Computed values

InV9S12 [#148] / r2SCAN / energy above hull 36 meV/atom / cohesive energy 4.85 eV/atom / density 4.08 g/cm³
Na2Au2ThTe4 [#12] / r2SCAN+rVV10 shifted to the HSE06 gap / refractive index at 589 nm (along b) 3.59 / refractive index at 589 nm (at 28° from a) 3.66 / refractive index at 589 nm (at 51° from c) 3.78
half-Heusler YPdSb [#216], electrons / r2SCAN + SOC (remark: The undoped crystal's own electrons and holes change the coefficient by 10 μV/K or more up to 10¹⁸ per cm³ at 300 K, up to 10²⁰ at 600 K and up to 10²⁰ at 900 K, and the second set's often at heavier doping and lower temperature too. Those values, of which some even have their sign reversed, hang on the gap, and on giving electrons and holes the same relaxation time. HSE06 gives these bands a gap of 0.34 eV) / Seebeck coefficient at 300 K (doping 1e+18 per cm³) -280 μV/K / Seebeck coefficient at 300 K (doping 1e+19 per cm³) -392 μV/K / Seebeck coefficient at 300 K (doping 1e+20 per cm³) -203 μV/K / Seebeck coefficient at 300 K (doping 1e+21 per cm³) -53 μV/K
Ag3SbSe3 [#14] / r2SCAN / nearest neighbours (Ag–Se) 2.56 Å / nearest neighbours (Sb–Se) 2.59 Å
Sc2GaSb [#63], -3.6% axial strain in the [001] direction / HSEsol / calculated band gap 0.0 eV
LaAs2 [Cc], Se on As's site, site 4a at 0.2 0.38 0.1, in the growth that favours it most / r2SCAN with HSE06 band edges (remark: further charges may be stable) / formation energy with Fermi level in mid gap 0.27 eV
monoclinic hafnium oxide [#14], point defect Mg(i) / r2SCAN with HSE06 band edges (remark: further charges may be stable) / zero phonon line (hole capture at charge +1) 4.82 eV / relaxation energy (hole capture at charge +1) 0.89 eV / mean phonon energy (hole capture at charge +1) 67 meV / lower bound on the Huang Rhys factor (hole capture at charge +1) 13.3 / classical barrier to nonradiative capture (hole capture at charge +1) 4.33 eV / emission peak if radiative (hole capture at charge +1) 3.93 eV
YScO3(001) (Pnma) on top of KMgF3(110) (Pm-3m) / r2SCAN+rVV10 / work of separation 2.14 J/m² / shortest distance across 2.01 Å / interface dipole 0.156 eV
Ti2VC3 [#71] / r2SCAN with the coupling to phonons / Sommerfeld coefficient γ in r2SCAN, with any correction for spin-orbit coupling 7.43 mJ/(mol K²)
Ag2AlSbS4 [#1] / r2SCAN / bulk modulus 44 GPa
Be2Zn5S7 [#160], +2% isotropic strain within the (0001) plane / r2SCAN+rVV10 / hole mass (harmonic mean over directions) 0.579 m_e / energy relative to the unstrained cell 7.411 meV/atom / mean in-plane stress, positive in tension 3.217 GPa
YTaO4 [Cmc21], +3% uniaxial strain along [001] / r2SCAN / mean electron mass 1.49 m_e
Y2Pt2Sn [C2/c] / r2SCAN / calculated band gap 0.0 eV
Ac3AuO6 [#10] / r2SCAN / nearest neighbours (Au–O) 2.02 Å / nearest neighbours (Ac–O) 2.42 Å
Ac2MgHfO6 [#14] / r2SCAN / calculated least direct gap with spin-orbit coupling 5.33 eV
Mg2Al2Se3S2 [#164], at 300 kelvin / r2SCAN+rVV10 / lattice thermal conductivity (a) 12 W/(m K) / lattice thermal conductivity (b) 12 W/(m K) / lattice thermal conductivity (c) 1.2 W/(m K)
Mg17RuMo6O36 [#1] / HSE06 / net moment 0.0 μB/atom
MgSrPdAg [#160] / LDA / energy of formation -0.4 eV/atom
Zr2Ti3VC6 [#123], point defect Hf(Zr), 1 in every 8 substituted / HSE06 / density of states within about 0.4 eV of the Fermi level 0.186 states/eV per atom
ScMo2Al4(101) slab [#139], 8.2 Å slab / PBEsol / calculated band gap 0.0 eV
Ba2BiNbO6 [R-3], holes / r2SCAN + SOC / highest power factor over relaxation time (300 K) 11 ×10¹⁰ W/(m K² s) / highest power factor over relaxation time (600 K) 32 ×10¹⁰ W/(m K² s) / highest power factor over relaxation time (900 K) 56 ×10¹⁰ W/(m K² s)
La5Sn2Si [#55] / r2SCAN / resistivity times mean free path along worst axis 106 ×10⁻¹⁶ Ω m² / spin polarisation of current 21 %
Ti2Cr [#139], +3% isotropic strain within the (001) plane / HSE06 / calculated band gap 0.0 eV
Tl4CdHgSe4 [#10] / PBEsol / transverse speed of sound in a polycrystal 0.915 km/s / elastic Debye temperature 99.71 K